compound  symmetry  method  result
MgHfCo2  #123  r2SCAN meta-GGA  interband ε_2 at 3 eV 12; interband ε_2 at 5 eV 9.8
NbVNi  Imma  r2SCAN meta-GGA  interband ε_2 at 0.5 eV 107; interband ε_2 at 0.75 eV 67; interband ε_2 at 1 eV 53; interband ε_2 at 1.25 eV 47; interband ε_2 at 1.5 eV 38; interband ε_2 at 2 eV 28
YScZn2  Fm-3m  r2SCAN meta-GGA  interband ε_2 at 3 eV 14; interband ε_2 at 5 eV 6.2
chromium phosphide  #194  r2SCAN meta-GGA  interband ε_2 at 3 eV 11; interband ε_2 at 5 eV 11
AuZn2  I4/mmm  r2SCAN meta-GGA  interband ε_2 at 0.5 eV 30; interband ε_2 at 0.75 eV 39; interband ε_2 at 1 eV 39; interband ε_2 at 1.25 eV 43; interband ε_2 at 1.5 eV 19; interband ε_2 at 2 eV 8.4
Zn3Al  #47  r2SCAN meta-GGA  interband ε_2 at 0.5 eV 117; interband ε_2 at 0.75 eV 48; interband ε_2 at 1 eV 25; interband ε_2 at 1.25 eV 11; interband ε_2 at 1.5 eV 6.3; interband ε_2 at 2 eV 8.2
Pt5Ag4  #139  r2SCAN meta-GGA  interband ε_2 at 0.5 eV 138; interband ε_2 at 0.75 eV 78; interband ε_2 at 1 eV 47; interband ε_2 at 1.25 eV 36; interband ε_2 at 1.5 eV 26; interband ε_2 at 2 eV 16
CaNiCuGa  #160  r2SCAN meta-GGA  interband ε_2 at 0.5 eV 22; interband ε_2 at 0.75 eV 9.1; interband ε_2 at 1 eV 7.8; interband ε_2 at 1.25 eV 12; interband ε_2 at 1.5 eV 9.1; interband ε_2 at 2 eV 8.2
HoTl3  #221  r2SCAN meta-GGA  interband ε_2 at 3 eV 9.8; interband ε_2 at 5 eV 5.7
Co4Pt  #87  r2SCAN meta-GGA  interband ε_2 at 3 eV 16; interband ε_2 at 5 eV 5.9
Ba3Pd8Bi  #160  r2SCAN meta-GGA  interband ε_2 at 0.5 eV 42; interband ε_2 at 0.75 eV 26; interband ε_2 at 1 eV 23; interband ε_2 at 1.25 eV 20; interband ε_2 at 1.5 eV 20; interband ε_2 at 2 eV 17
La2ScTe2S2  I4/mmm  r²SCAN+rVV10  interband ε_2 at 3 eV 9.3; interband ε_2 at 5 eV 10